## hexagonal Mo3BaTe3 (P63/m)
r2SCAN+rVV10 results
volume of the conventional unit cell: 363.2 Å³
number of atoms in the cell: 14

## iron pyrite (FeS2)
r2SCAN results
unit-cell volume (Z = 4): 157.7 Å³

## monoclinic Ti2Zr2Se3S5 (Cm)
rVV10 results
unit-cell volume: 541.4 Å³
number of formula units Z: 2

## orthorhombic MgCaB8 (Pmn21)
PET-OMat-S (machine-learned potential) results
volume of the unit cell: 188.8 Å³
number of atoms in the cell: 20

## MgS (C2/m)
rVV10 results
volume of the unit cell: 190.8 Å³
number of formula units Z: 4
volume per atom: 23.85 Å³

## monoclinic Al2Ga3As3P2 (Cm)
PBE results
conventional cell volume: 453.0 Å³
number of atoms in the cell: 20

## monoclinic Cu6Ni3Co (C2)
PBEsol results
volume of the unit cell (20 atoms): 218.1 Å³

## Ca6ZrO8 (Fm-3m)
HSE06 results
unit-cell volume: 870.6 Å³
number of atoms in the cell: 60

## orthorhombic B5P2As2Sb (Imm2)
PBEsol results
volume of the unit cell (20 atoms): 271.1 Å³

## Y3ThSb4 (Cmmm)
r2SCAN+rVV10 results
volume of the conventional unit cell: 483.0 Å³
number of formula units Z: 2

## orthorhombic ZnAuAgPd2 (Cmcm)
HSE12s results
unit cell volume: 314.4 Å³
number of atoms in the cell: 20

## InGa3S4 (P3m1)
rev-vdW-DF2 results
cell volume V: 183.7 Å³
number of atoms in the cell: 8

## Nb7C2 (C2/m)
r2SCAN results
volume of the unit cell: 281.3 Å³
number of formula units Z: 2

## tetragonal TaCaGe (P4/nmm)
r2SCAN+SOC results
volume of the conventional unit cell (Z = 2): 131.8 Å³

## NiSc (Cmcm)
HSE06 results
volume of the conventional unit cell (8 atoms): 130.6 Å³
volume per atom: 16.32 Å³

## cubic InCu3 (Pm-3m)
r2SCAN results
unit-cell volume (4 atoms): 55.39 Å³

## C15 HfV2 (Fd-3m)
HSE06 results
volume of the unit cell: 384.4 Å³
number of atoms in the cell: 24

## rhombohedral Bi4Ba3O9 (R3)
r2SCAN+U results
unit cell volume (hexagonal axes): 1851 Å³
number of atoms in the cell: 96

## monoclinic Ir3RbCs2S6 (Cm)
r2SCAN results
conventional cell volume (24 atoms): 531.2 Å³

## LuOBiS2 (P4/nmm)
PBE+D3(BJ) results
cell volume V (10 atoms): 206.9 Å³
volume per atom: 20.69 Å³

## orthorhombic Al4S4TeSe (Imm2)
PBEsol results
unit-cell volume: 488.5 Å³
number of atoms in the cell: 20
volume per atom: 24.43 Å³

## A15 Ta3Sb
PET-OMat-S (machine-learned potential) results
conventional cell volume: 149.8 Å³
number of atoms in the cell: 8

## orthorhombic Cu2Sc2Si3 (Cmcm)
r2SCAN results
cell volume V (28 atoms): 429.0 Å³

## rhombohedral Cd3GeI8 (R-3m)
LDA results
cell volume (hexagonal axes): 1235 Å³
number of formula units Z: 3

## tetragonal Zr4TiHfSi4 (P4/m)
r2SCAN results
unit cell volume: 180.9 Å³
number of formula units Z: 1

## cubic LiBrO3 (P213)
r2SCAN results
volume of the unit cell (Z = 4): 252.8 Å³
volume per atom: 12.64 Å³

## Fr2NaLaAt6 (Fm-3m)
r2SCAN+rVV10 results
volume of the conventional unit cell (40 atoms): 2042 Å³

## Ba2CdTeO6 (Fm-3m)
r2SCAN results
conventional cell volume: 586.8 Å³
number of formula units Z: 4
volume per atom: 14.67 Å³

## cubic Pt2Pu (Fd-3m)
PBEsol results
unit cell volume (24 atoms): 439.1 Å³
volume per atom: 18.29 Å³

## PbFCl-type BaClF
r2SCAN results
unit cell volume: 140.5 Å³
number of formula units Z: 2

## tetragonal AlGdLi2O4 (I-42m)
HSE06 results
unit-cell volume (16 atoms): 166.6 Å³

## tetragonal ZnCu3W2 (P4/mmm)
MS2 results
unit cell volume: 77.67 Å³
number of atoms in the cell: 6